First-principles data

compound  space group  method  result
IrWZrHf  F-43m  DFT (PBEsol)  unit cell volume 277.9 Å³; number of atoms in the cell 16
RbO3Br  R3m  DFT (PBEsol)  unit cell volume (hexagonal axes) 266.0 Å³; number of formula units Z 3